DFT results

tetragonal intermetallic Ti2NbNi in P4/mmm, No. 123 was studied in DFT (r2SCAN), where its unscreened Drude plasma frequency ħω_p equals 5.09 eV, its minimum principal-axis bare plasma energy ħω_p,min equals 3.47 eV, its energy of the lowest-lying plasmon equals 12.36 eV, its −Re(ε)/Im(ε) at a wavelength of 633 nm equals 0.31, its fraction of incident sunlight absorbed by an opaque specimen equals 34 % and its daylight transmission at 10 nm thickness equals 23 %.
CsRb2K2H5 in C2/m was studied in DFT (PBEsol), where its mean Rb-site bond distance (CN = 5) equals 2.926 Å.
monoclinic WSeTe in Cm, No. 8 was studied in rev-vdW-DF2 (remark: doubtful: two programs disagree under rev-vdW-DF2), where its total energy with respect to the C2/m-ordered phase equals 51.06 meV per atom.
Within SOGGA, wurtzite CdO in P6_3mc, No. 186 (+1% strain applied along the [1-100] axis) is found to have an energy relative to the unstrained structure of 0.200 meV per atom and a uniaxial stress (+ tensile, − compressive) of 0.378 GPa.
NaGaSb4 in C2 was studied in r²SCAN+rVV10, where its formation energy per atom equals -0.16 eV per atom.
Within DFT (r2SCAN), monoclinic indium gallium aluminum oxide InGaAl2O6 in C2/c, No. 15 (absolute temperature 600 K) is found to have a force from third-order IFCs as % of that from second-order IFCs at classical thermal displacements of 20, a percentage contribution of four-phonon processes to the scattering of heat-carrying phonons of 12 and a 100 × κC/(κP + κC) of 23.
Within r²SCAN shifted to the HSE06 gap with spin–orbit coupling, monoclinic rubidium lead tantalum sulfide RbPbTaS4 in P2_1/m, No. 11 is found to have a direct absorption edge (α = 1 μm⁻¹) of 3.13 eV, a calculated offset of the absorption onset above the band gap of 0.07 eV, a direct absorption edge (α = 10 μm⁻¹) of 3.32 eV, an α at 589 nm (direct transitions only) of 0.00 per μm and an ideal PCE at 0.5 μm absorber thickness (direct transitions only) of 3.1 %.
Within DFT (r2SCAN), cubic tin germanide SnGe7 in P-43m, No. 215 is found to have a total magnetic moment per atom of 0.00 μB per atom.
Within DFT (r2SCAN), cubic intermetallic ZrTiMoPt in F-43m, No. 216 is found to have an electron occupation of the 5d subshell per platinum atom of 8.8 and an EF-referenced center of mass of the occupied Pt 5d partial DOS of -4.55 eV.
orthorhombic intermetallic ZrPd5 in Cmmm, No. 65 was studied in DFT (PBEsol), where its density of electronic states g(E) within roughly 0.2 eV on either side of the Fermi level equals 0.446 states/eV per atom.
rhombohedral zinc titanium oxide Zn2Ti3O8 in R-3m, No. 166 was studied in DFT (r2SCAN), where its CBM effective mass equals 0.97 m_0.
cubic intermetallic CeMg3 in Fm-3m, No. 225 was studied in DFT (r2SCAN), where its frequency of the strongest Raman-active phonon equals 194 cm^-1.
Within r²SCAN+rVV10, V(111) grown on t-ZrO2(101) (remark: this method failed a lab check: work of separation) is found to have an interface separation energy of 2.43 J m-2.
Within DFT (PBEsol), CdTe in P42/mnm (+1.12% shear strain between [001] and [110]) is found to have a calculated direct band gap of 0.804 eV. As measured, unstrained CdTe (cubic, F-43m) has a band gap of 1.44 eV (direct).
Within r²SCAN with spin–orbit coupling, triclinic C9H13N5S2 in P-1, No. 2 is found to have a SOC-induced valence-band spin splitting of 0.00 meV, a valence-band spin-splitting constant of 0.00 eV Å, a conduction band spin-splitting energy of 0.00 meV and a SOC-induced spin-splitting parameter α (conduction band) of 0.00 eV Å.
monoclinic In4AsPSb2 in Cm, No. 8 was studied in BEEF-vdW, where its V/N equals 32.7 A^3/atom.
Within DFT (r2SCAN), Ni2SiP in Pmmn is found to have an absorptive part of the interband relative permittivity at 0.5 eV of 80, an absorptive part of the interband relative permittivity at 0.75 eV of 26, an absorptive part of the interband relative permittivity at 1 eV of 18, an absorptive part of the interband relative permittivity at 1.25 eV of 14, an absorptive part of the interband relative permittivity at 1.5 eV of 14 and an absorptive part of the interband relative permittivity at 2 eV of 13.
Within DFT (r2SCAN), trigonal rubidium lithium lead fluoride RbLiPbF6 in P-31c, No. 163 is found to have a V/N of 17.6 A^3/atom.
Within DFT (PBEsol), monoclinic sodium silver thorium sulfide Na2Ag2ThS4 in C2/m, No. 12 is found to have a lowest optical-branch frequency at the BZ center (negative for an imaginary mode) of 44.90 cm^-1, a one-third of the trace of the high-frequency dielectric tensor of 6.113 and a long-wavelength index of refraction (isotropic average) of 2.472.
orthorhombic tungsten germanide WGe2 in Pnma, No. 62 was studied in DFT (r2SCAN), where its W root mean square displacement (1D RMSD) at 0 K equals 0.025 Å and its Ge root mean square displacement (1D RMSD) at 0 K equals 0.036 Å.
Within DFT (r2SCAN), hexagonal intermetallic La3Mg2Pt3 in P6_3/mcm, No. 193 is found to have an unscreened Drude plasma frequency ħω_p of 2.52 eV, an energy of the lowest-lying plasmon of 11.63 eV, a −Re(ε)/Im(ε) at a wavelength of 633 nm of 0.49, a fraction of incident sunlight absorbed by an opaque specimen of 41 %, a daylight transmission at 10 nm thickness of 38 % and an energy width ΔE of the hyperbolic window of 0.00 eV.
Within DFT (r2SCAN), hexagonal CuTb3SiS7 in P6_3, No. 173 is found to have a maximum longitudinal piezoelectric coefficient e33* of 1.35 C/m², a largest longitudinal piezoelectric modulus d of 24.3 pC/N, a max. piezo charge constant d (shear mode) of 27.7 pC/N, an absolute value of the hydrostatic piezoelectric charge coefficient of 4.6 pC/N, a max. longitudinal piezo voltage constant g of 129 mV m/N and a maximum piezoelectric coupling k² for the thickness mode of 10.9 %.
An iron atom occupying a zinc lattice site in stannite-type GaZn2CuS4 (optimal growth conditions for forming the defect) was studied in r²SCAN with HSE06 band edges (remark: further charges may be stable), where its defect formation energy E^f for a mid-gap Fermi level equals 0.12 eV.
Within r²SCAN+rVV10, YB6(111) grown on AlAs(110) is found to have a minimum distance across the interface d_min of 2.07 Å and an interface dipole potential of -0.266 eV.